Ta5Mo4Au in #123 by r2SCAN meta-GGA → ΔE_hull 42 meV/atom, cohesive energy 6.72 eV/atom, density of states at the Fermi energy 0.83 per eV per atom, bare Sommerfeld coefficient 19.5 mJ/(mol K²), density 14.58 g/cm³, formation energy with SOC -0.164 eV/atom